ordered PbGe0.25Sn0.75 in Amm2, #38, (010)-plane biaxial strain: -1.6%
functional: PBEsol
remark: without LO-TO splitting
highest Γ-point phonon frequency: 190 1/cm

ordered CdS0.5Se0.5 in I4_1/amd, #141, (110) surface, film thickness 3.9 Å
functional: HSE06+BSE
binding energy Eb of the lowest-energy direct exciton: 0.791 eV
lowest optically allowed excitonic transition energy: 1.056 eV

Y2ZrTe4 in C2/m
functional: r²SCAN+rVV10
average Bader charge of Y: 1.74 e
average Bader charge of Zr: 1.43 e
average Bader charge of Te: -1.23 e

ScHf3Zn4 intermetallic in Pmmm, #47
functional: r2SCAN
ΔEf: -0.3 eV/atom

silver magnesium platinum oxide (AgMgPt2O6) in Cmmm, #65
functional: r2SCAN
cv at 298 K: 0.300 J g⁻¹ K⁻¹

RuPdGa2 in P4/mmm
functional: r2SCAN
modulus of rigidity: 73.1 GPa
elastic modulus (E): 195 GPa
Poisson ratio: 0.33
D_calc: 10.4 g/cc
bulk modulus B: 195 GPa
universal anisotropic index: 0.10

AgAu4Zn3 intermetallic in I4/mmm, #139
functional: r2SCAN
reflectivity for light of wavelength 450 nm: 67 %
reflectivity for light of wavelength 550 nm: 75 %
reflectivity for light of wavelength 633 nm: 81 %
reflectivity for light of wavelength 650 nm: 82 %

Co2NiCu2 intermetallic in C2/m, #12, +1% uniaxial strain parallel to [010]
functional: PBEsol+DMFT
maximum long-time d-shell magnetic moment in the paramagnetic phase: 1.019 Bohr magnetons
largest instantaneous d-shell magnetic moment: 1.647 Bohr magnetons
ratio of the quasiparticle effective mass to the band mass: 2.671

LaMgON in Pca21
functional: r2SCAN
conduction-band Fröhlich electron–phonon coupling constant: 2.60
polaron binding energy E_pol (electron): 166 meV
Fröhlich α (holes): 2.39
hole polaron stabilization energy: 151 meV
mean LO phonon frequency ωLO: 60 meV

TaW5 intermetallic in C2/m, #12, (100) surface, film thickness 14.3 Å
functional: r2SCAN
surface formation energy: 4.3 J/m2

MgS in R3m, electrons
functional: HSE06+SOC
maximum PF/τ at room temperature: 2.1 ×10¹⁰ W/(m K² s)
maximum PF/τ at 600 K: 5.8 ×10¹⁰ W/(m K² s)
maximum PF/τ at 900 K: 11 ×10¹⁰ W/(m K² s)

Na2SrMg(PO4)2 in C2/c, #15, holes
functional: HSE06+SOC
remark: The holes are so heavy that they may hop rather than move in bands, which the calculation assumes
maximum PF/τ at 900 K: 18 ×10¹⁰ W/(m K² s)